Within the study of doping limits (r2SCAN+rVV10, against HSE06's band edges), orthorhombic inverse perovskite Ca3GeO [Pnma] is found to have an n-type doping limit below the CBM of -0.33 eV.
LiPbScO4 (lithium lead scandium oxide) [Imma] was studied in DFT-r2SCAN, where its distance to the convex hull equals 62 meV per atom, its cohesive energy E_c equals 5.03 eV/atom, its density equals 5.85 g/cc and its ΔH_f (incl. SOC) equals -2.173 eV/atom.
a hexagonal Mg(0001)/cubic KI(100) stack was studied in r2SCAN+rVV10, where its minimum interfacial distance equals 3.19 Å and its interfacial dipole equals 0.825 eV.
Ca3Zn2Al7 [R-3m] was studied in DFT-r2SCAN, where its V/N equals 19.8 Å³/atom.
intermetallic ScZnAg2 [P4mm] (keeping the ScAuAg2 lattice) was studied in vdW-DF2, where its DOS within ~0.2 eV of E_F equals 0.764 states/eV per atom and its mean carrier speed at the Fermi energy equals 3.066 10⁵ m/s.
Within HSE06+BSE, CsF4KO2W [Cm] ((001) in-plane biaxial strain of -1.5%) is found to have a lowest direct exciton binding energy of 3.226 eV.
Within r2SCAN+rVV10, K5AmTaP4 (potassium americium tantalum phosphide) [Cc] is found to have an enthalpy of formation of -0.72 eV/atom.
Within r2SCAN+rVV10, K2PaNp2Se6 (potassium protactinium neptunium selenide) [C2/m] is found to have an enthalpy of formation of -1.75 eV/atom.
Within DFT-PBEsol, intermetallic CeGa [Cmcm] ((001) in-plane biaxial strain of +2%) is found to have a V/N of 24.7 Å³/atom.
Within MACE-MPA-0 (machine-learned potential), Pd5Cu [P4/mmm] is found to have a C44 of 78.14 GPa, a Voigt-Reuss-Hill Poisson ratio ν_VRH of 0.345, a v_L (polycrystal) of 4.307 km s⁻¹, a transverse wave speed c_T in a polycrystalline solid of 2.094 km s⁻¹ and a Debye temperature (elastic) of 284.3 K.
Within DFT-r2SCAN, intermetallic Fe3Zn [Cmmm] is found to have a Fe 3d orbital occupancy per atom of 6.8, a DOS-weighted average of E − E_F over occupied Fe 3d states of -2.50 eV, a Zn 3d orbital occupancy per atom of 10 and a DOS-weighted average of E − E_F over occupied Zn 3d states of -7.71 eV.
When Mn0.5Cr0.5O2 (alloy, orthorhombically distorted rutile, CaCl2 type, Pnnm) is measured, the saturation moment per atom is 0.107 μB. manganese(II) chromate [Cmmm] was studied in r2SCAN+U, where its site magnetic moment (max.) equals 2.67 μ_B, its μ_0M equals 1.03 T, its abs((N_↑ − N_↓)/(N_↑ + N_↓)) at E_F equals 100 % and its energy gain of the FM state over the most stable alternative spin configuration equals 4.5 meV per magnetic atom.
Within r2SCAN+D3(BJ), ordered MgGe0.5Si0.5N2 [I-4] (remark: doubtful) is found to have a direction-averaged hole mass m_h (harmonic mean) of 1.399 mₑ.
trisilver arsenate [P-43n] ((001) in-plane biaxial strain of +3%) was studied in DFT-PBEsol, where its DOS within ~0.4 eV of E_F equals 0.293 states/eV per atom, its ΔE vs. the undeformed cell equals 5.303 meV per atom and its average in-plane stress (σ_xx + σ_yy)/2 (tensile > 0) equals 1.960 GPa.
intermetallic YZrZn17 [R3m] was studied in DFT-r2SCAN, where its CIELAB lightness L* equals 80, its CIELAB a* equals 2, its CIE b* equals -4 and its C*_ab equals 4.
HfInH [P-6m2] was studied in DFT-r2SCAN, where its reflectance at a wavelength of 450 nm equals 43 %, its reflectance at a wavelength of 550 nm equals 45 %, its reflectance at a wavelength of 633 nm equals 48 % and its reflectance at a wavelength of 650 nm equals 47 %.
Within r2SCAN with spin–orbit coupling, n-type carriers in MgZn2O3 (magnesium zinc oxide) [P-3m1] is found to have a thermoelectric power at 600 K and a carrier density of 1e+18 cm⁻³ of -417 μV K⁻¹, a thermoelectric power at 600 K and a carrier density of 1e+19 cm⁻³ of -226 μV K⁻¹ and a thermoelectric power at 600 K and a carrier density of 1e+20 cm⁻³ of -77 μV K⁻¹.
A S interstitial in GeIn2S4 [Pnma] (growth conditions giving the lowest defect formation energy) was studied in r2SCAN with HSE06 band edges (remark: further charges may be stable), where its formation energy ΔE_f with the Fermi level at the center of the bandgap equals 1.69 eV.
EuLaPo2 [P4/mmm] (strained +2.25% in shear between [001] and [100]) was studied in TM, where its DOS within ~0.2 eV of E_F equals 0.514 states/eV per atom, its mean carrier speed at the Fermi energy equals 5.332 10⁵ m/s, its spin polarization near E_F equals 21.70 %, its maximum local spin moment equals 6.525 μ_B, its ΔE vs. the undeformed cell equals 0.562 meV per atom and its shearing stress (τ) equals 0.237 GPa.
C11H9BrCl2O2 [P-1] was studied in r2SCAN with spin–orbit coupling, where its valence-band spin splitting Δ_v equals 0.00 meV, its spin-splitting parameter α of the valence band equals 0.00 eV Å, its SOC-induced conduction-band spin splitting equals 0.00 meV and its spin-splitting coefficient α_CB equals 0.00 eV Å.
Within r2SCAN with spin–orbit coupling, intermetallic Ni7IrPt4 [P-3m1] is found to have a magnetic anisotropy constant K of 1.68 MJ/m³ and a magnetocrystalline anisotropy energy of 0.23 meV per magnetic atom.
Within DFT-r2SCAN, intermetallic TiPt9Al2 [P4/mmm] is found to have a bulk modulus of 251 GPa.
Within DFT-r2SCAN, BaSc2Al2O7 (barium scandium aluminum oxide) [P6_3/m] (under 4.5 GPa pressure) (remark: doubtful) is found to have an average electron effective mass of 2.53 mₑ.
WMo7 [Fm-3m] was studied in DFT-r2SCAN, where its DOS within ~0.2 eV of E_F equals 1.226 states/eV per atom.
Within DFT-r2SCAN, Cd6SnO8 [Fm-3m] is found to have an elastic stiffness C11 of 194 GPa, an elastic stiffness C12 of 101 GPa and an elastic stiffness C44 of 53.2 GPa.
L12 FePd3 [Pm-3m] (under 7.5 GPa pressure) was studied in DFT-PBEsol (remark: doubtful), where its mean carrier speed at the Fermi energy equals 2.753 10⁵ m/s.
Within DFT-r2SCAN, bismuth sesquioxide [P2_1/c] is found to have a maximum polar-mode LO frequency ω_LO of 614 cm⁻¹.
Within derived from DFT (r2SCAN), LuBi3O6 (lutetium bismuth oxide) [R-3] is found to have a r²SCAN bandgap before the G₀W₀ correction of 2.75 eV.
Within r2SCAN+rVV10, Eu2CdAs2 (europium cadmium arsenide) [Cmc2_1] is found to have a rigidity modulus of 27.6 GPa, a Young's modulus E of 69.2 GPa, a lateral contraction ratio ν of 0.25, a density of 7.06 g/cc, a bulk modulus B of 44.0 GPa and an A^U of 1.1.
TaVO5 (tantalum vanadium oxide) [P2_12_12_1] was studied in r2SCAN+rVV10, where its density equals 4.65 g/cc, its signed distance to the hull of all other phases (positive above) equals -16 meV per atom and its cohesive energy E_c equals 6.77 eV/atom.
Measurements on InP (F-43m) find a refractive index of 3.22 (at 1239 nm). Within r2SCANh, zinc blende indium monophosphide (remark: of the electrons alone, at long wavelengths) is found to have a refractive index of 3.02 and a birefringence of 0.000.
Ba2Pt4ZnSn3 [P-4m2] was studied in DFT-r2SCAN, where its first-neighbor distance r(Pt–Sn) equals 2.68 Å, its first-neighbor distance r(Pt–Zn) equals 2.68 Å and its first-neighbor distance r(Ba–Zn) equals 3.53 Å.